* Sc4Rh2Ag (R-3m, #166): r²SCAN Fermi-level DOS projected onto Sc 3d orbitals (per eV per Sc atom) 0.64, Fermi-level DOS projected onto Rh 4d orbitals (per eV per Rh atom) 0.13, Fermi-level DOS projected onto Ag 4d orbitals (per eV per Ag atom) 0.056
* Ag14AuAs (Amm2): r²SCAN Fermi-level DOS projected onto Ag 4d orbitals (per eV per Ag atom) 0.040, Fermi-level DOS projected onto Au 5d orbitals (per eV per Au atom) 0.080, Fermi-level DOS projected onto As 4s orbitals (per eV per As atom) 0.047, Fermi-level DOS projected onto As 4p orbitals (per eV per As atom) 0.57
* Ni2AuAl2 (P4/mbm, #127): r²SCAN Fermi-level DOS projected onto Ni 3d orbitals (per eV per Ni atom) 0.52, Fermi-level DOS projected onto Au 5d orbitals (per eV per Au atom) 0.12, Fermi-level DOS projected onto Al 3p orbitals (per eV per Al atom) 0.28
* CaScGa2 (Amm2, #38): r²SCAN Fermi-level DOS projected onto Ca 3d orbitals (per eV per Ca atom) 0.23, Fermi-level DOS projected onto Sc 3d orbitals (per eV per Sc atom) 0.71, Fermi-level DOS projected onto Ga 4s orbitals (per eV per Ga atom) 0.008, Fermi-level DOS projected onto Ga 4p orbitals (per eV per Ga atom) 0.35